Computed values

- YPd8 [I4/mmm]: DFT (r2SCAN) Im ε_inter at ħω = 3 eV 13, Im ε_inter at ħω = 5 eV 6.5